Computed values

r²SCAN+rVV10 gives K4HoAc3S8 (R-3m) an electron effective mass m* of 0.62 m0.

r²SCAN+rVV10 predicts that Ba₄Zr₃TiO₁₂ (P4/mmm) (at 6 GPa) has an electron effective mass m* of 0.75 m0.

r²SCAN+rVV10 gives LiIn(IO₃)₄ (P1̄) an electron effective mass m* of 1.30 m0.

DFT (r2SCAN) gives SrTcO4F (C2/m) an electron effective mass m* of 3.70 m0.

DFT (r2SCAN) predicts that K₃NbO₃S (P2₁/m) has an electron effective mass m* of 0.61 m0.

DFT (r2SCAN) gives Naples yellow (Ima2) an electron effective mass m* of 0.86 m0.

r²SCAN+rVV10 gives Ba₂SiSe₄ (Pnma) an electron effective mass m* of 0.57 m0.

r²SCAN+rVV10 gives ScInN₂ (Pmmn) (remark: doubtful) an electron effective mass m* of 0.72 m0.